| crystal | symmetry | system | theory | remark | result |
|---|---|---|---|---|---|
| Cu2 S2 Se2 Si1 Zn1 | C2 | hole carriers | HSE06+SOC | - | absolute Seebeck coefficient S(T = 300 K) at doping level N = 1e+18 cm⁻³ 530 uV/K; absolute Seebeck coefficient S(T = 300 K) at doping level N = 1e+19 cm⁻³ 337 uV/K; absolute Seebeck coefficient S(T = 300 K) at doping level N = 1e+20 cm⁻³ 169 uV/K; absolute Seebeck coefficient S(T = 300 K) at doping level N = 1e+21 cm⁻³ 80 uV/K |
| Ba4 Se3 Si2 Te5 | P1 | electron transport | HSE06+SOC | - | highest power factor normalised by the relaxation time at 300 K 8.3 ×10¹⁰ W/(m K² s); highest power factor normalised by the relaxation time at 600 K 17 ×10¹⁰ W/(m K² s); highest power factor normalised by the relaxation time at 900 K 26 ×10¹⁰ W/(m K² s) |
| Ir4Co6AgRh | Fmm2 | - | DFT-r2SCAN | doubtful: it includes the strain energy of another functional's geometry | formation energy per atom 0.16 eV/atom |
| Li1 Nb1 Rb2 Se4 | Fddd | - | DFT-HSE06 | - | computed Eg (direct) 2.52 eV; computed Eg^SOC 2.44 eV |
| Ca2 O8 Sn1 Ti2 | C2/m | +3% uniaxial strain along [001], other dimensions held | DFT-HSE06 | doubtful | electron effective mass 1.96 m₀ |
| N6 Zn1 | P2_1/c | electron transport | HSE06+SOC | The electrons are so heavy that they may hop rather than move in bands, which the calculation assumes | absolute Seebeck coefficient S(T = 600 K) at doping level N = 1e+18 cm⁻³ -756 uV/K; absolute Seebeck coefficient S(T = 600 K) at doping level N = 1e+19 cm⁻³ -558 uV/K; absolute Seebeck coefficient S(T = 600 K) at doping level N = 1e+20 cm⁻³ -359 uV/K; absolute Seebeck coefficient S(T = 600 K) at doping level N = 1e+21 cm⁻³ -154 uV/K |
| K1 Se4 Ta1 Tl2 | I-42m | - | r2SCAN+rVV10 | - | energy above hull (E_hull) 0.0 meV/atom; atomisation energy per atom 3.99 eV/atom; mass per unit volume 6.39 g cm⁻³; ΔHf (incl. SOC) -0.855 eV/atom |
| P63/mmc Mg(10-10) on I4/mmm Nd2O2Te(103) | - | - | r2SCAN+rVV10 | - | d_min (film–substrate) 1.99 Å; dipole potential step across the interface 0.685 eV |